Calculated properties

monoclinic FeN<sub>3</sub>H<sub>9</sub>F<sub>3</sub> (P2<sub>1</sub>/c) by HSE06 hybrid DFT → maximum absolute local magnetic moment on Fe (atomic-sphere integration) 4.05 μB, maximum absolute local magnetic moment on F (atomic-sphere integration) 0.11 μB
RbZn2(HPO4)(PO4) (P-1), at 300 K by r2SCAN meta-GGA → size of cubic forces relative to harmonic forces in per cent for classical thermal motion 15